Computed values

low-temperature LaIr2Si2 (103), Ir termination above Si by DFT (r2SCAN) => outer atoms move out from slab middle (Ir) -0.40 Å
C7H4O2ClF (space group P-1) by r2SCAN+rVV10 => calculated least direct gap 3.71 eV
Y3ScO6 (space group Ia-3) by hybrid DFT (HSE06) => calculated least direct gap 5.37 eV, calculated band gap with spin-orbit coupling 5.36 eV
PtSn contact to Cd2SeTe (001) by r2SCAN with HSE06 band edges (remark: this method failed its lab check) => hole barrier 1.08 eV
Sr3In(BO3)3 (space group R-3), holes by HSE06 + SOC (remark: The holes are so heavy that they may hop rather than move in bands, which the calculation assumes) => Seebeck coefficient at 300 K (doping 1e+18 per cm³) 820 μV/K, Seebeck coefficient at 300 K (doping 1e+19 per cm³) 621 μV/K, Seebeck coefficient at 300 K (doping 1e+20 per cm³) 423 μV/K, Seebeck coefficient at 300 K (doping 1e+21 per cm³) 220 μV/K
BaAu6Bi2 (space group Immm) by r2SCAN+rVV10 => mean Bader basin volume (Ba) 25.3 Å³, mean Bader basin volume (Au) 24.5 Å³, mean Bader basin volume (Bi) 24.2 Å³
ordered HfPtSTe2.5Se0.5 (space group Cm) by DFT-PBEsol => energy of formation -0.7 eV per atom
NiIr4 (space group I4/m) by DFT (r2SCAN) => bulk modulus 338 GPa